Computed values

ZnBe₂Sr₃Si₃ (space group #63)
functional: r2SCAN
magnetic moment: 0.00 μB/atom

ScMnSe₃ (space group #12)
functional: r2SCAN
magnetic moment: 0.00 μB/atom